crystal, symmetry, system, method, result
Ca2MgNpN4, I4/mmm, at 300 K, DFT-r2SCAN, cutoff frequency for 50% of the phonon heat transport in 100 nm grains 96 1/cm; cutoff frequency for 90% of the phonon heat transport in 100 nm grains 364 1/cm
rhombohedral Ta3Sb(PO4)6, R3, 300 K, DFT-r2SCAN, cutoff frequency for 50% of the phonon heat transport in 100 nm grains 41 1/cm
half-Heusler NbIrSn, -, 300 K, DFT-r2SCAN, cutoff frequency for 50% of the phonon heat transport in 100 nm grains 91 1/cm; cutoff frequency for 90% of the phonon heat transport in 100 nm grains 186 1/cm
monoclinic LiLa(CO3)2, C2/c, 600 K, DFT-r2SCAN, cutoff frequency for 50% of the phonon heat transport in 100 nm grains 62 1/cm; cutoff frequency for 90% of the phonon heat transport in 100 nm grains 241 1/cm
rhombohedral MnCrTi(PO4)3, R3c, 300 K, r2SCAN+U, cutoff frequency for 50% of the phonon heat transport in 100 nm grains 76 1/cm; cutoff frequency for 90% of the phonon heat transport in 100 nm grains 225 1/cm
orthorhombic SrBiO2I, Cmcm, 300 K, DFT-r2SCAN, cutoff frequency for 50% of the phonon heat transport in 100 nm grains 56 1/cm; cutoff frequency for 90% of the phonon heat transport in 100 nm grains 340 1/cm
orthorhombic CsAgUTe3, Cmcm, 300 K, r2SCAN+rVV10, cutoff frequency for 50% of the phonon heat transport in 100 nm grains 33 1/cm; cutoff frequency for 90% of the phonon heat transport in 100 nm grains 81 1/cm
monoclinic Na3GaS3, P2_1/c, 300 K, DFT-r2SCAN, cutoff frequency for 50% of the phonon heat transport in 100 nm grains 37 1/cm; cutoff frequency for 90% of the phonon heat transport in 100 nm grains 171 1/cm
triclinic AuSO4, P-1, 300 K, r2SCAN+rVV10, cutoff frequency for 50% of the phonon heat transport in 100 nm grains 50 1/cm; cutoff frequency for 90% of the phonon heat transport in 100 nm grains 242 1/cm
tetragonal BaAu2O4, I4_1/a, 600 K, DFT-r2SCAN, cutoff frequency for 50% of the phonon heat transport in 100 nm grains 56 1/cm; cutoff frequency for 90% of the phonon heat transport in 100 nm grains 139 1/cm
RbKNa2S2, P4mm, at 300 K, r2SCAN+rVV10, cutoff frequency for 50% of the phonon heat transport in 100 nm grains 56 1/cm; cutoff frequency for 90% of the phonon heat transport in 100 nm grains 178 1/cm
hexagonal NaNbSeS, P6_3mc, 600 K, DFT-r2SCAN, cutoff frequency for 50% of the phonon heat transport in 100 nm grains 100 1/cm; cutoff frequency for 90% of the phonon heat transport in 100 nm grains 156 1/cm
monoclinic MnP2O6, C2/c, 600 K, r2SCAN+U, cutoff frequency for 50% of the phonon heat transport in 100 nm grains 165 1/cm; cutoff frequency for 90% of the phonon heat transport in 100 nm grains 936 1/cm
Sr3V2H2O5, Immm, at 300 K, DFT-r2SCAN, cutoff frequency for 50% of the phonon heat transport in 100 nm grains 107 1/cm; cutoff frequency for 90% of the phonon heat transport in 100 nm grains 397 1/cm
trigonal ZnPtTeO6, P-31c, 600 K, DFT-r2SCAN, cutoff frequency for 50% of the phonon heat transport in 100 nm grains 82 1/cm; cutoff frequency for 90% of the phonon heat transport in 100 nm grains 282 1/cm
monoclinic InIrO4, P2_1/c, 600 K, DFT-r2SCAN, cutoff frequency for 50% of the phonon heat transport in 100 nm grains 94 1/cm; cutoff frequency for 90% of the phonon heat transport in 100 nm grains 239 1/cm
rhombohedral KDyS2, R-3m, 300 K, r2SCAN+rVV10, cutoff frequency for 50% of the phonon heat transport in 100 nm grains 76 1/cm; cutoff frequency for 90% of the phonon heat transport in 100 nm grains 139 1/cm
hexagonal Ca5(PO4)3F, P6_3/m, 300 K, DFT-r2SCAN, cutoff frequency for 50% of the phonon heat transport in 100 nm grains 73 1/cm
hexagonal Ba2RhTaO6, P6_3/mmc, 300 K, DFT-r2SCAN, cutoff frequency for 50% of the phonon heat transport in 100 nm grains 77 1/cm; cutoff frequency for 90% of the phonon heat transport in 100 nm grains 293 1/cm
monoclinic VO2, C2/m, 600 K, r2SCAN+U, cutoff frequency for 50% of the phonon heat transport in 100 nm grains 136 1/cm; cutoff frequency for 90% of the phonon heat transport in 100 nm grains 351 1/cm
pyrite-type CdO2, -, 300 K, DFT-r2SCAN, cutoff frequency for 50% of the phonon heat transport in 100 nm grains 81 1/cm; cutoff frequency for 90% of the phonon heat transport in 100 nm grains 169 1/cm
tetragonal Na2Fe2OSe2, I4/mmm, 300 K, DFT-r2SCAN, cutoff frequency for 50% of the phonon heat transport in 100 nm grains 71 1/cm; cutoff frequency for 90% of the phonon heat transport in 100 nm grains 162 1/cm
SrCu(TeO3)2, C2/c, at 300 K, DFT-r2SCAN, cutoff frequency for 50% of the phonon heat transport in 100 nm grains 53 1/cm; cutoff frequency for 90% of the phonon heat transport in 100 nm grains 215 1/cm
monoclinic Ba2P2S6, P2_1/c, 300 K, r2SCAN+rVV10, cutoff frequency for 50% of the phonon heat transport in 100 nm grains 35 1/cm; cutoff frequency for 90% of the phonon heat transport in 100 nm grains 81 1/cm